compound	space group	case	method	remark	result
O6Sr2TiW	C2/m	under uniaxial strain of -0.8% in the [100] direction	PBEsol+DMFT	-	long-time d-shell moment in the paramagnet (maximum over sites) 0.081 μ_B; highest instantaneous on-site magnetic moment of the d electrons 1.304 μ_B; QP mass enhancement 1.061
ilmenite magnesium titanate	-	Mg-site Ta (TaMg), substituted fraction x = 1/14	PBEsol+DMFT	-	long-time d-shell moment in the paramagnet (maximum over sites) 0.858 μ_B; highest instantaneous on-site magnetic moment of the d electrons 1.382 μ_B
MoSe4Te2V2	P-6m2	-	PBEsol+DMFT	-	long-time d-shell moment in the paramagnet (maximum over sites) 0.656 μ_B; highest instantaneous on-site magnetic moment of the d electrons 1.901 μ_B; QP mass enhancement 1.570
NaRhSe2	R-3m	-	PBEsol+DMFT	-	long-time d-shell moment in the paramagnet (maximum over sites) 0.022 μ_B; highest instantaneous on-site magnetic moment of the d electrons 1.164 μ_B
molybdenum ditelluride	P-6m2	-	PBEsol+DMFT	-	long-time d-shell moment in the paramagnet (maximum over sites) 0.000 μ_B; highest instantaneous on-site magnetic moment of the d electrons 1.785 μ_B
TiNbSe2Te2	P3m1	-	PBEsol+DMFT	-	long-time d-shell moment in the paramagnet (maximum over sites) 0.210 μ_B; highest instantaneous on-site magnetic moment of the d electrons 1.755 μ_B; QP mass enhancement 1.152
CoIrSc2	Fm-3m	(110) surface, film 8.9 angstroms in thickness	PBEsol+DMFT	-	long-time d-shell moment in the paramagnet (maximum over sites) 0.596 μ_B; highest instantaneous on-site magnetic moment of the d electrons 1.497 μ_B; QP mass enhancement 1.553
AsAuO2V4	P-6m2	in the Ti4AuAsO2 lattice	PBEsol+DMFT	-	long-time d-shell moment in the paramagnet (maximum over sites) 0.899 μ_B; highest instantaneous on-site magnetic moment of the d electrons 2.091 μ_B; QP mass enhancement 1.841
MgMnPt4Au2N2	I4/mmm	on the lattice of MgMnNi4Au2N2	PBEsol+DMFT	-	long-time d-shell moment in the paramagnet (maximum over sites) 3.026 μ_B; highest instantaneous on-site magnetic moment of the d electrons 3.249 μ_B
Pd9Ta2V	P4/mmm	-	PBEsol+DMFT	not the ground state	long-time d-shell moment in the paramagnet (maximum over sites) 3.075 μ_B; highest instantaneous on-site magnetic moment of the d electrons 3.264 μ_B
AsNiV	Pnma	-	PBEsol+DMFT	-	long-time d-shell moment in the paramagnet (maximum over sites) 0.517 μ_B; highest instantaneous on-site magnetic moment of the d electrons 2.014 μ_B; QP mass enhancement 1.510
CaCuO2	Cmmm	-	PBEsol+DMFT	-	long-time d-shell moment in the paramagnet (maximum over sites) 0.780 μ_B; highest instantaneous on-site magnetic moment of the d electrons 0.916 μ_B